Calculated properties

NiMnCr2O6 (R3) by r2SCAN+U => E above hull 9 meV atom⁻¹, theoretical density 5.41 g/cm^3
Mg1 Mn1 S8 Sc4 (R3m) by r2SCAN meta-GGA => stiffness coefficient c11 121 GPa, stiffness coefficient c12 61.0 GPa, stiffness coefficient c13 51.3 GPa, stiffness coefficient c33 113 GPa, stiffness coefficient c44 19.7 GPa, stiffness coefficient c14 8.6 GPa
La4 Pd1 Ru2 (Fdd2) by r2SCAN meta-GGA => n(La 5d) per atom summed over filled states 2.1, DOS-weighted average of E − EF over occupied La 5d states -1.97 eV, n(La 4f) per atom summed over filled states 0.2, DOS-weighted average of E − EF over occupied La 4f states -1.67 eV, n(Ru 4d) per atom summed over filled states 7.4, DOS-weighted average of E − EF over occupied Ru 4d states -1.85 eV
Ba2 In1 Se5 Sm1 (Cmc21) by revPBE+D3 => E_f -1.67 eV atom⁻¹
Ba1 Cu4 Ga4 (I4/m) by r2SCAN meta-GGA => n(Ba 5p) per atom summed over filled states 6.0, DOS-weighted average of E − EF over occupied Ba 5p states -14.19 eV, n(Cu 3d) per atom summed over filled states 9.7, DOS-weighted average of E − EF over occupied Cu 3d states -3.66 eV, n(Ga 4s) per atom summed over filled states 1.2, DOS-weighted average of E − EF over occupied Ga 4s states -6.73 eV
Cl9 Cs1 W3 (P-3) by r2SCAN+U+rVV10 => rms vibrational amplitude of cesium along a single axis at T = 298 K 0.156 Å, rms vibrational amplitude of tungsten along a single axis at T = 298 K 0.109 Å, rms vibrational amplitude of chlorine along a single axis at T = 298 K 0.135 Å
MnAl2Sb2(PO4)6 (P21/c) by r2SCAN+U => atomic volume 12.3 Å³ per atom
Ag2 Ge1 S2 Se2 Sr1 (C2) by r2SCAN with spin–orbit coupling => spin-splitting energy ΔE (VB) 0.00 meV, valence-band spin-splitting coefficient α 0.06 eV Å, spin splitting ΔCB 0.00 meV
Mn1 Pd3 Sb4 Sr2 (P-4m2) by r2SCAN meta-GGA => unscreened plasma frequency 2.95 eV, r.m.s. Fermi speed 4.84 ×10⁵ m/s, bulk resistivity × electron mean free path 30.3 ×10⁻¹⁶ Ω m², smallest intraband plasma frequency 0.87 eV, plasma frequency along the direction where it is highest 3.56 eV, resistivity–mean free path product along the best axis 20.9 ×10⁻¹⁶ Ω m²
Ge1 Nb1 S3 (Pnma) by HSE06 hybrid DFT => calculated band gap Eg 0.00 eV
film of rhombohedral GeSb2Te4(0001) on c-BN(110) by r2SCAN+rVV10 with HSE06 band edges => valence band lineup (GeSb2Te4 measured from BN) 3.32 eV
BiCuS2 (Pnma), holes by r2SCAN with spin–orbit coupling (remark: The undoped crystal's own electrons and holes change the coefficient by 10 μV/K or more up to 10¹⁹ per cm³ at 600 K and up to 10²⁰ at 900 K, and the second set's often at heavier doping and lower temperature too. Those values, of which some even have their sign reversed, hang on the gap, and on giving electrons and holes the same relaxation time. r2SCAN usually makes a gap too narrow) => S at carrier concentration 1e+18 cm⁻³ and T = 600 K -65 μV/K, S at carrier concentration 1e+19 cm⁻³ and T = 600 K 490 μV/K, S at carrier concentration 1e+20 cm⁻³ and T = 600 K 344 μV/K, S at carrier concentration 1e+21 cm⁻³ and T = 600 K 165 μV/K